We ran r2SCAN meta-GGA on MoNi2B4 (Immm) and found that its energy above hull is 49 meV/atom, its cohesive energy is 5.96 eV/atom, its states at Fermi level is 0.41 per eV per atom, its unenhanced Sommerfeld coefficient is 6.79 mJ/(mol K²) and its density is 7.31 g/cm³.
When hexagonal Al12La2Ni7 (P-6) is calculated with r2SCAN meta-GGA, the energy above hull is 70 meV/atom, the cohesive energy is 4.56 eV/atom, the states at Fermi level is 0.31 per eV per atom, the unenhanced Sommerfeld coefficient is 15.3 mJ/(mol K²) and the density is 5.22 g/cm³.
We ran r2SCAN meta-GGA on tetragonal La2LiP3Rh4 (P-4m2) and found that its energy above hull is 6 meV/atom, its cohesive energy is 5.30 eV/atom, its states at Fermi level is 0.33 per eV per atom, its unenhanced Sommerfeld coefficient is 7.9 mJ/(mol K²) and its density is 7.84 g/cm³.
We ran r2SCAN meta-GGA on orthorhombic Ca3In9Zn2 (Immm) and found that its energy above hull is 55 meV/atom, its cohesive energy is 2.54 eV/atom, its states at Fermi level is 0.35 per eV per atom, its unenhanced Sommerfeld coefficient is 11.6 mJ/(mol K²) and its density is 6.11 g/cm³.
When monoclinic InNi2Sr2 (C2/c) is calculated with r2SCAN meta-GGA, the energy above hull is 93 meV/atom, the cohesive energy is 3.22 eV/atom, the states at Fermi level is 0.52 per eV per atom, the unenhanced Sommerfeld coefficient is 6.20 mJ/(mol K²) and the density is 5.72 g/cm³.
When CaCr6Ge6 (Amm2) is calculated with r2SCAN meta-GGA, the energy above hull is 0.0 meV/atom, the cohesive energy is 3.70 eV/atom, the states at Fermi level is 0.27 per eV per atom, the unenhanced Sommerfeld coefficient is 8.2 mJ/(mol K²) and the density is 6.28 g/cm³.
When SrPdAu4 (F-43m) is calculated with r2SCAN meta-GGA, the energy above hull is 98 meV/atom, the cohesive energy is 3.70 eV/atom, the states at Fermi level is 0.22 per eV per atom, the unenhanced Sommerfeld coefficient is 3.06 mJ/(mol K²), the density is 13.55 g/cm³ and the formation energy with spin-orbit coupling is -0.440 eV/atom.
We ran r2SCAN meta-GGA on TiFeGe (Amm2) and found that its energy above hull is 17 meV/atom, its cohesive energy is 4.91 eV/atom, its states at Fermi level is 0.51 per eV per atom, its unenhanced Sommerfeld coefficient is 3.63 mJ/(mol K²) and its density is 6.93 g/cm³.